DFT results

Task: estimate the r2SCAN result for the (100) surface of TmZn (space group Pm-3m) (ending in Zn over Tm).
Answer: electron work function 4.26 eV

Q: What does r2SCAN+rVV10 give for the (11-20) surface of InSbSnS (space group R3m) (4.8 Å film)?
A: The calculated bandgap is 1.32 eV.

Q: What does r2SCAN give for MgIn2SiN4 (space group I-42m)?
A: The crystallographic density Dx is 5.420 g/cm^3, the mean NN distance is 1.905 Å, the lattice constant a is 4.786 Å, the lattice constant c is 9.045 Å and the avg. NN distance at the In site (4 neighbors) is 2.146 Å.

Q: What does HSE06 give for the Al_{Ti}–Ga_{Ti} complex in rutile TiO2 (remark: sensitive to the host's soft mode)?
A: The binding energy Eb (EF = Ev + Eg/2, positive if bound) is 0.13 eV, the binding energy Eb (Fermi level at the host's own trapped electron's level, positive if bound) is 0.13 eV and the binding energy Eb (neutral pair from neutral constituents, positive if bound) is 0.51 eV.

Q: What does r2SCAN give for Ag3Au3Sn2 (space group Pmn21) (superlattice, 2/2 stacking)?
A: The heat of formation is 0.01 eV/atom.

Q: What does r2SCAN give for La2AgAuZn4 (space group Amm2)?
A: The bulk modulus B0 is 75 GPa.

Task: estimate the r2SCAN result for Zn4TeSe2S (space group I-42m).
Answer: Kurtz–Perry effective second-harmonic generation coefficient dKP 20.6 pm/V, largest nonlinear optical coefficient d with fundamental and second harmonic polarised in the same direction 28.1 pm/V and Miller δ 0.118 pm/V

Task: estimate the HSE06 result for Mn3V(PO4)4 (space group Pm).
Answer: calculated direct band gap 1.73 eV